crystal & symmetry & functional & mean spins with what they induce (V) [μB] \\
\hline
V2Co3Rh3 & Pmmm, no. 47 & r2SCAN & 0.85 \\